| crystal | space group | system | functional | remark | result |
|---|---|---|---|---|---|
| Ta$_{4}$Co$_{3}$Se$_{12}$ | P$\bar{1}$ | - | r²SCAN+rVV10 | - | magnetisation 0.029 T |
| Nb$_{4}$InS$_{8}$ | F$\bar{4}$3m | - | r2SCAN | - | interband ε2 (0.5 eV) 3.7; interband ε2 (0.75 eV) 0.95; interband ε2 (1 eV) 12; interband ε2 (1.25 eV) 2.1; interband ε2 (1.5 eV) 5.3; interband ε2 (2 eV) 4.5 |
| EuIn2As2 | P63/mmc | - | r²SCAN+rVV10 | - | spin polarisation of current 18 % |
| manganese orthostannate (Mn$_{2}$SnO$_{4}$) | Imma | - | r²SCAN+U | - | energy above hull 0.0 meV/atom; density 5.51 g/cm³; formation energy with spin-orbit coupling -1.986 eV/atom |
| Ga$_{3}$AsTeSe$_{2}$ | Cm | - | r²SCAN+rVV10 and r²SCAN | - | elastic constant (C46) 5.3 GPa |
| lithium magnesium phosphate (LiMgPO$_{4}$) | R3 | (11$\bar{2}$0) surface | r2SCAN | - | surface energy 0.93 J/m2 |
| Ca3AlN3 | P21/c | - | HSE06 | - | theoretical band gap 3.71 eV |
| stibioclaudetite (SbAsO3) | P21/c | O vacancy, site 4e at 0.14 0.21 0.57 | r²SCAN+rVV10 with HSE06 band edges | further charges may be stable | zero phonon line (electron capture at charge +2) 2.73 eV; relaxation energy (electron capture at charge +2) 1.73 eV; mean phonon energy (electron capture at charge +2) 23 meV; lower bound on the Huang Rhys factor (electron capture at charge +2) 76.7; classical barrier to nonradiative capture (electron capture at charge +2) 0.15 eV; emission peak if radiative (electron capture at charge +2) 1.00 eV |
| HgMgSeS | R3m | - | r2SCAN | - | powder d 45.4 pm/V; largest d with pump and harmonic polarised alike 59.2 pm/V; Miller ratio 0.259 pm/V |
| bilayer with LaOCl on top of PtS$_{2}$ | - | - | r²SCAN+rVV10 | - | binding energy 12.0 meV/Å²; spacing 3.32 Å; interface dipole -0.0901 eV |
| Pd$_{2}$ScCd$_{2}$ | C2/m | - | r2SCAN | - | lowest optical phonon at the zone centre (negative if imaginary) 73.16 cm⁻¹ |
| CuGaZrTe3 | P21/m | - | r²SCAN+rVV10 | - | formation energy -0.55 eV/atom |